DFT results

DFT-PBEsol gives As₄B₂Ga₃Sb (Cm) a unit-cell volume of 393.4 Å³ and a number of formula units Z of 2.

DFT-PBEsol predicts that ytterbium (Fm-3m) has a unit-cell volume of 130.3 Å³, a number of atoms in the cell of 4 and a volume per atom of 32.58 Å³.

MACE-MPA-0 (machine-learned potential) gives BeCd₂O₃ (Imm2) a unit-cell volume of 153.8 Å³, a number of atoms in the cell of 12 and a volume per atom of 12.82 Å³.

r2SCAN+rVV10 gives BrHg₂I₇Mo₃ (P-1) a unit-cell volume (Z = 2) of 872.3 Å³.